Simulation summary

According to r2SCAN+rVV10, Al(110) [Fm-3m] on Li3Sb(110) [Fm-3m] has a shortest distance across of 2.74 Å and an interface dipole of 0.537 eV.
At the r2SCAN+rVV10 level, NbSe2(0001) [P63/mmc] on CaMg2As2(0001) [P-3m1] shows a shortest distance across of 2.65 Å and an interface dipole of 1.77 eV.
According to r2SCAN+rVV10, TiC(100) [Fm-3m] on CdS(10-10) [P63mc] has a shortest distance across of 2.42 Å and an interface dipole of -0.92 eV.
According to r2SCAN+rVV10, NbTe2(20-1) [C2/m] on RbNdO2(0001) [R-3m] has a shortest distance across of 3.75 Å and an interface dipole of 3.24 eV.
At the r2SCAN+rVV10 level, NiS(10-11) [R3m] on Ge2Sb2Te5(0001) [P-3m1] shows a shortest distance across of 2.59 Å.
According to r2SCAN+rVV10, HfN(100) [Fm-3m] on AlAs(110) [F-43m] has a shortest distance across of 2.66 Å and an interface dipole of -2.79 eV.
According to r2SCAN+rVV10, Ti3AlN(111) [Pm-3m] on BN(0001) [P63/mmc] has a shortest distance across of 2.30 Å and an interface dipole of 1.39 eV.
According to r2SCAN+rVV10, PtSn2(110) [Fm-3m] on B4C(010) [Cm] has a shortest distance across of 2.14 Å and an interface dipole of 0.0754 eV.
According to r2SCAN+rVV10, P63/mmc Mg(0001) on I41md TaP(001), fit 4 has a shortest distance across of 2.79 Å and a contact potential of -0.676 eV.
According to r2SCAN+rVV10, P-6m2 TaN(10-10) on Pm-3m CsPbBr3(100) has a shortest distance across of 3.19 Å and an interface dipole of 0.48 eV.
According to r2SCAN+rVV10, ZnSiAs2(100) [I-42d] on CuBr(100) [F-43m], fit 2 has a shortest distance across of 2.28 Å.
At the r2SCAN+rVV10 level, Ti2InN(0001) [P63/mmc] on RbLaSe2(0001) [R-3m] shows a shortest distance across of 3.73 Å and an interface dipole of 2.42 eV.
According to r2SCAN+rVV10, SrPd5(10-10) [P6/mmm] on Cu2ZnGeSe4(001) [I-42m] has a shortest distance across of 2.47 Å and an interface dipole of 0.74 eV.
According to r2SCAN+rVV10, P63/mmc La(0001) on Fm-3m LaN(100) has a shortest distance across of 2.35 Å and an interface dipole of 1.17 eV.
According to r2SCAN+rVV10, NbGa3(001) [I4/mmm] on WO3(001) [P4/nmm] has a shortest distance across of 1.99 Å and an interface dipole of -1.50 eV.
According to r2SCAN+rVV10, Fm-3m Ar(100) on I-43d Bi4Si3O12(100), fit 2 has a shortest distance across of 3.23 Å.
At the r2SCAN+rVV10 level, CuGaO2(01-12) [R-3m] on Si(100) [Fd-3m] shows a shortest distance across of 1.73 Å and an interface dipole of -0.590 eV.
According to r2SCAN+rVV10, PrMg2(111) [Fd-3m] on Cu2O(111) [Pn-3m] has a shortest distance across of 2.26 Å and an interface dipole of -0.86 eV.
According to r2SCAN+rVV10, F-43m CuBr(100) on P-4m2 Ga2AsP(001) [zincblende (100)], fit 4 has a shortest distance across of 2.16 Å.
At the r2SCAN+rVV10 level, SrMg(100) [Pm-3m] on Cu2CdSiS4(010) [Pmn21] shows a shortest distance across of 2.63 Å and an interface dipole of -1.16 eV.
At the r2SCAN+rVV10 level, ZrS(001) [P4/nmm] on Ti2O3(0001) [R-3c] shows a shortest distance across of 2.44 Å.
According to r2SCAN+rVV10, LuIr2(111) [Fd-3m] on TiS3(10-1) [P21/m] has a shortest distance across of 2.20 Å and an interface dipole of -0.95 eV.
According to r2SCAN+rVV10, AlTi4N3(0001) [P63/mmc] on MgAl2Se4(0001) [R-3m] has a shortest distance across of 2.47 Å and an interface dipole of 1.30 eV.
At the r2SCAN+rVV10 level, Al(111) [Fm-3m] on BeSiN2(100) [Pna21], fit 3 shows a shortest distance across of 1.91 Å and an interface dipole of -0.115 eV.
At the r2SCAN+rVV10 level, Ru7B3(0001) [P63mc] on Bi2Se3(0001) [R-3m] shows a shortest distance across of 2.47 Å and an interface dipole of -0.29 eV.
At the r2SCAN+rVV10 level, P63/mmc AuSn(10-11) on Pnma SnSe(100) shows a shortest distance across of 2.61 Å.
At the r2SCAN+rVV10 level, Na(110) [Im-3m] on HfO2(111) [P21/c] shows a shortest distance across of 2.21 Å and an interface dipole of -0.201 eV.
At the r2SCAN+rVV10 level, LiZn(100) [Fd-3m] on BaSiF6(10-10) [R-3m] shows a shortest distance across of 1.86 Å and an interface dipole of 0.67 eV.
According to r2SCAN+rVV10, MgAg(110) [Pm-3m] on BaTiO3(110) [P4mm] has a shortest distance across of 1.96 Å and an interface dipole of 0.51 eV.
At the r2SCAN+rVV10 level, AuSn(0001) [P63/mmc] on ZrO2(100) [P42/nmc], fit 4 shows a shortest distance across of 2.16 Å and an interface dipole of 1.09 eV.
At the r2SCAN+rVV10 level, TiAlN2(001) [P4/mmm] [rock salt (100)] on Ca4Bi2O(001) [I4/mmm] shows a shortest distance across of 2.52 Å and an interface dipole of -0.839 eV.
At the r2SCAN+rVV10 level, ZrSiO4(100) [I41/amd] on BaTiSi3O9(0001) [P-6c2] shows a shortest distance across of 1.63 Å and an interface dipole of -0.192 eV.